Computed values

[r2SCAN meta-GGA] LaMg2In (space group P4/mmm): L* value = 84, redness (a*) = -3, CIELAB b* = 8, CIELAB chroma C* = 8
[r2SCAN meta-GGA] monoclinic Ta5Ru6Sn (space group No. 10): L* value = 79, redness (a*) = 1, CIELAB b* = 0.00, CIELAB chroma C* = 1
[r2SCAN meta-GGA] tetragonal VCrMn2 (space group No. 123): L* value = 75, redness (a*) = -3, CIELAB b* = 1, CIELAB chroma C* = 3
[r2SCAN meta-GGA] Sc4Pd2Ga5 (space group P2/m): L* value = 78, redness (a*) = 4, CIELAB b* = 5, CIELAB chroma C* = 6
[r2SCAN+rVV10] Cs4AgSb2Cl12 (space group R-3m): L* value = 37, redness (a*) = -2, CIELAB b* = -9, CIELAB chroma C* = 9
[r2SCAN meta-GGA] monoclinic La8NiAg2 (space group No. 12): L* value = 85, redness (a*) = -2, CIELAB b* = 4, CIELAB chroma C* = 5
[r2SCAN meta-GGA] tetragonal Sc2Mg2AuHgZn2 (space group No. 115): L* value = 70, redness (a*) = 12, CIELAB b* = -7, CIELAB chroma C* = 13
[r2SCAN meta-GGA] hexagonal ErIrSn (space group No. 189): L* value = 71, redness (a*) = -1, CIELAB b* = -6, CIELAB chroma C* = 6
[r2SCAN meta-GGA] Y2CuGe6 (space group Amm2): L* value = 83, redness (a*) = 0.00, CIELAB b* = 2, CIELAB chroma C* = 2
[r2SCAN meta-GGA] trigonal NbCr3Ga2C2 (space group No. 156): L* value = 77, redness (a*) = 0.00, CIELAB b* = 4, CIELAB chroma C* = 4
[r2SCAN+rVV10] monoclinic Pt2SnBi2 (space group No. 11): L* value = 82, redness (a*) = -1, CIELAB b* = 7, CIELAB chroma C* = 7
[r2SCAN meta-GGA] tetragonal BaMgIrSi (space group No. 129): L* value = 71, redness (a*) = 2, CIELAB b* = 10, CIELAB chroma C* = 10
[r2SCAN meta-GGA] orthorhombic Pd3AgAu2 (space group No. 65): L* value = 80, redness (a*) = 1, CIELAB b* = 5, CIELAB chroma C* = 5
[r2SCAN meta-GGA] Hf4Ni4Si7 (space group I4/mmm): L* value = 74, redness (a*) = 3, CIELAB b* = -1, CIELAB chroma C* = 3
[r2SCAN meta-GGA] Y2CuZn (space group Fm-3m): L* value = 72, redness (a*) = 0.00, CIELAB b* = 7, CIELAB chroma C* = 7
[r2SCAN meta-GGA] orthorhombic MgNi2Sn2 (space group No. 59): L* value = 76, redness (a*) = 3, CIELAB b* = 5, CIELAB chroma C* = 5
[r2SCAN meta-GGA] orthorhombic Y3Cu9Zn2 (space group No. 71): L* value = 83, redness (a*) = 2, CIELAB b* = 5, CIELAB chroma C* = 5
[r2SCAN meta-GGA] orthorhombic Pt2NbGe (space group No. 51): L* value = 79, redness (a*) = 4, CIELAB b* = 3, CIELAB chroma C* = 5
[r2SCAN meta-GGA] tetragonal ZrRuAl2 (space group No. 123): L* value = 68, redness (a*) = 2, CIELAB b* = -5, CIELAB chroma C* = 6
[r2SCAN meta-GGA] rhombohedral BaCa2MgAg4 (space group No. 166): L* value = 90, redness (a*) = -6, CIELAB b* = 1, CIELAB chroma C* = 6
[r2SCAN meta-GGA] tetragonal SrPtZnGe2 (space group No. 119): L* value = 71, redness (a*) = -2, CIELAB b* = -9, CIELAB chroma C* = 9
[r2SCAN meta-GGA] cubic ordered Mg1.5Zn0.5Ni (space group No. 227): L* value = 84, redness (a*) = 2, CIELAB b* = 3, CIELAB chroma C* = 4
[r2SCAN meta-GGA] rhombohedral Ag6ZnIn (space group No. 148): L* value = 91, redness (a*) = 1, CIELAB b* = 0.00, CIELAB chroma C* = 1
[r2SCAN meta-GGA] monoclinic W5Mo7 (space group No. 12): L* value = 80, redness (a*) = 1, CIELAB b* = 0.00, CIELAB chroma C* = 1